DFT results

compound, space group, functional, volume-normalized absorption cross section of a small nanosphere in water (400–700 nm) [μm²/μm³], volume-normalized absorption cross section of a small nanosphere in water (700–1350 nm) [μm²/μm³]
Fe2CuAl2, R-3m, DFT (r2SCAN), 15, 4.8
TiRhSn, P63/mmc, DFT (r2SCAN), 15, 5.0
Sc3Zr2Al, Cmmm, DFT (r2SCAN), 18, 4.2
CePt, Cmcm, DFT (r2SCAN), 13, 9.6